First-principles data

crystal; symmetry; system; theory; remark; result
blue gold (AuIn2); -; +0.75% strain applied along the [110] axis; r2SCAN; -; lowest zone-centre optic mode frequency (negative when imaginary) 112.8 1/cm
ordered In0.5Ga0.5As0.25Sb0.75; P3m1; -; PBEsol; -; lowest zone-centre optic mode frequency (negative when imaginary) 26.91 1/cm
Mg2Zn2SnPbO8; C2/m; -; r2SCAN; -; lowest zone-centre optic mode frequency (negative when imaginary) 84.62 1/cm
Mn3Pb; Fm-3m; on the lattice of Mn3Ge; MACE-MPA-0 (machine-learned potential); -; lowest zone-centre optic mode frequency (negative when imaginary) 200.0 1/cm
ordered Cd0.25Zn0.75O; P-4m2; -; vdW-DF2; -; lowest zone-centre optic mode frequency (negative when imaginary) 69.37 1/cm
Zr3AuN; Pm-3m; -; PBEsol; -; lowest zone-centre optic mode frequency (negative when imaginary) 86.41 1/cm
magnesium metavanadate (MgV2O6); C2/m; biaxially strained by +1.6% in the (001) plane; r2SCAN; doubtful: this method may have relaxed the cell to another structure than the given one; "lowest zone-centre optic mode frequency (negative when imaginary) 97.79 1/cm; mean clamped-ion dielectric constant 3.840"
ScZr4Cd; Cmmm; on the lattice of ScZr4In; PBEsol; -; lowest zone-centre optic mode frequency (negative when imaginary) 95.64 1/cm
beryllium sulfide (BeS); P-3m1; -; HSE06+D3; -; lowest zone-centre optic mode frequency (negative when imaginary) 171.8 1/cm
PtCdF6; R-3; -; r2SCAN; -; "lowest zone-centre optic mode frequency (negative when imaginary) 118.7 1/cm; mean clamped-ion dielectric constant 2.831; static refractive index n(0) averaged over directions 1.683; optical birefringence (extraordinary minus ordinary) 0.043"
Si2GeGa; Cm; -; HSE06; -; lowest zone-centre optic mode frequency (negative when imaginary) 88.40 1/cm
ordered Ga0.6Al0.4P0.2As0.8; R3m; -2.4% strain applied along the [11-20] axis; PBEsol0; -; lowest zone-centre optic mode frequency (negative when imaginary) 48.13 1/cm